crystal  symmetry  case  method  remark  result
orthorhombic Cu2PtSc2  Immm  -  r²SCAN  -  Cu quadrupolar coupling magnitude 48.0 MHz; highest nuclear quadrupole resonance frequency of copper 24.4 MHz
cubic La6Ni6P17  I-43m  -  r²SCAN  -  real permittivity ε′ at 633 nm 19; dielectric loss factor ε″ at 633 nm wavelength 14
hexagonal Br3RbZr  P63/mmc  -  r²SCAN  -  V/N 31.8 Å^3/atom
triclinic B4Be4Na2O11  P1  -  GGA-PBE  -  formation energy per atom -2.50 eV/atom
Ca4RhAu3  R-3m  -  r²SCAN  -  theoretical E_g 0.00 eV
SrCaFeSnO6  F-43m  -  HSE  -  theoretical E_g 0.00 eV
monoclinic O8V2W  Cm  substitutional F on the O site, Wyckoff site 2a, x = 0.0, y = 0, z = 0.62  r2SCAN with HSE06 band edges  further charges may be stable  charge-state transition level (0/+) referenced to the VBM 2.42 eV; donor ionization energy (0/+) 0.24 eV
orthorhombic LaMg5Pd2  Immm  -  r²SCAN  metallic, and in good metals electrons carry most of the heat  ratio of bulk to shear moduli (K/G) 2.74; longitudinal sound velocity 4.38 km/s; S-wave velocity V_S 2.17 km/s; average speed of sound 2.44 km/s; θ_D 258 K; minimum lattice contribution to the thermal conductivity 0.62 W m⁻¹ K⁻¹
orthorhombic AlMo2Nb  Cmmm  -  r2SCAN, for the best-conducting or the mean polarisation  above a zero of ε1 at 0.88 eV that is too damped to count  lowest plasmon resonance energy (max-conductivity or avg. polarization) 21.36 eV
orthorhombic Ag2PtY5  Pbam  -  r²SCAN  -  R(450 nm) 42 %; R(550 nm) 50 %; R(633 nm) 56 %; R(650 nm) 57 %
Ba5Pt5Zn2  C2/m  -  r²SCAN  -  ε_2 at 3 eV excluding the intraband (Drude) term 12; ε_2 at 5 eV excluding the intraband (Drude) term 5.0
(001) tetragonal TeV surface  P4/nmm  top layer Te, then 2 V  r2SCAN+rVV10  -  site-projected magnetic moment of the outermost V atoms 1.75 μ_B
Hf3P2  Pnma  -  r²SCAN  -  elastic stiffness constant C11 270 GPa; elastic stiffness constant C12 119 GPa; elastic stiffness constant C13 90.1 GPa; elastic stiffness constant C22 230 GPa; elastic stiffness constant C23 129 GPa; elastic stiffness constant C33 257 GPa
rhombohedral AsBr6Cu2K  R-3  -  r2SCAN+rVV10  -  V/N 29.6 Å^3/atom
FePd9Te2  P4/mmm  -  r²SCAN  -  D(E_F) with spin-orbit interaction 0.78 per eV per atom
orthorhombic Cu2PdZn2  Immm  -  r²SCAN  -  occupation n_4d per Pd atom 9.5; mean energy of the filled palladium 4d states measured from the Fermi level -3.11 eV; occupation n_3d per Cu atom 9.8; mean energy of the filled copper 3d states measured from the Fermi level -3.07 eV; occupation n_3d per Zn atom 10; mean energy of the filled zinc 3d states measured from the Fermi level -7.60 eV
rhombohedral VF3·3H2O  R3m  -  r2SCAN+U+rVV10  -  phonon cutoff frequency 3480 cm⁻¹; highest Γ-point LO phonon wavenumber 3480 cm⁻¹; centroid of the phonon DOS 960 cm⁻¹; θ_D (from mean phonon frequency) 1842 K; width of the largest phonon bandgap 1547 cm⁻¹; energy of zero-point lattice vibrations 178.6 meV/atom
tetragonal CrGaPd14  P4/mmm  -  r²SCAN  -  electric field gradient V_zz at Cr 1.05 ×10²¹ V/m²; η_Q(Cr) 0.00; Cr quadrupolar coupling magnitude 3.79 MHz; highest nuclear quadrupole resonance frequency of chromium 1.90 MHz; electric field gradient V_zz at Ga -1.05 ×10²¹ V/m²; η_Q(Ga) 0.00
orthorhombic BrSY  Pmmn  -  r2SCAN+rVV10  -  exfoliation energy 12.9 meV/Å²; layer exfoliation energy (ΔE_exf) 47 meV/atom; ionization potential (IP) of the isolated layer 7.18 eV; electron affinity (EA) of a single layer 3.78 eV; monolayer thickness t (top to bottom atomic plane) 6.21 Å
tetragonal I3NaO8  P-4  substitutional N on the O site, site multiplicity 4, Wyckoff letter h, frac. coords 0.09 0.73 0.14  r2SCAN with HSE06 band edges  further charges may be stable  charge-state transition level (2+/3+) referenced to the VBM 1.68 eV; charge-state transition level (2+/3+) under the CBM 2.97 eV; charge-state transition level (-/2+) referenced to the VBM 1.95 eV; charge-state transition level (-/2+) under the CBM 2.70 eV
cubic Fr2I6KSb  Fm-3m  -  r2SCAN+rVV10  -  mean Bader atomic volume of francium 51.9 Å³; mean Bader atomic volume of potassium 20.0 Å³; mean Bader atomic volume of antimony 22.0 Å³; mean Bader atomic volume of iodine 56.4 Å³
monoclinic HfSe2Te2Zr  P2/m  -  optB86b-vdW  -  mean density of states in a window of roughly ±0.2 eV centred on E_F 0.184 states/eV per atom
monoclinic ScAl3N4(010) [wurtzite (11-20)] covered by cubic barium fluoride (111)  -  -  r2SCAN+rVV10 with HSE06 band edges  -  valence band discontinuity ΔE_v (positive if higher in BaF2) -4.39 eV; conduction band discontinuity ΔE_c (positive if higher in BaF2) -0.596 eV
GdYRu2Pd2  Imm2  1 + 1 superlattice  r²SCAN  -  magnetic moment 1.17 μB per atom